Hg<sub>4</sub>SnS<sub>2</sub>Te<sub>3</sub> (Cm); PBEsol; lowest q = 0 optical phonon frequency ν<sub>opt</sub> (minus sign if imaginary) -50.24 1/cm